Calculated properties

TlBi2Cl7 (P-1) by r2SCAN+rVV10 -> total magnetic moment 0.00 μB/formula unit